compound; symmetry; functional; formation energy [eV atom⁻¹]
Cu₄ZnV₂O₈; P-4; r2SCAN+U; -1.5